Calculations on Ba₂YHfO₆ (#225) with DFT (r2SCAN) yield a shear modulus of elasticity of 68.6 GPa, an E of 175 GPa, a lateral contraction ratio ν of 0.27, a density of 6.67 g cm⁻³, a bulk modulus of 128 GPa and a Ranganathan–Ostoja-Starzewski anisotropy index of 0.51. With DFT (r2SCAN), we obtain for PdAl₂ (#62) a shear modulus of elasticity of 52.7 GPa, an E of 139 GPa, a lateral contraction ratio ν of 0.32, a density of 5.94 g cm⁻³, a bulk modulus of 115 GPa and a Ranganathan–Ostoja-Starzewski anisotropy index of 1.1. Calculations on CuPtF₆ (#2) with r2SCAN+U yield a shear modulus of elasticity of 21 GPa and an E of 54 GPa. With r2SCAN+rVV10, we obtain for Ba3Ga2Sb4 (C2/m) a shear modulus of elasticity of 16.9 GPa, an E of 43.8 GPa, a lateral contraction ratio ν of 0.29, a density of 5.58 g cm⁻³, a bulk modulus of 35.1 GPa and a Ranganathan–Ostoja-Starzewski anisotropy index of 0.57.